Calculated properties

DFT-r2SCAN predicts that V6Cr2Mo3In (Immm) has an average nearest-neighbor distance around Mo (CN = 8) of 2.635 Å.